First-principles data

With r²SCAN+rVV10, we obtain for monoclinic Na2SrI2Br2 in C2/m, no. 12 a bromine electric field gradient (Vzz) of -7.90 ×10²¹ V/m², an EFG asymmetry parameter η at the Br site of 0.03, a magnitude of the Br quadrupole coupling constant of 58.9 MHz and a frequency of the uppermost Br NQR line of 29.5 MHz.
Calculations on rhombohedral AgCrSe2 in R3m, no. 160 with DFT (r2SCAN) yield a formation enthalpy of -0.58 eV atom⁻¹.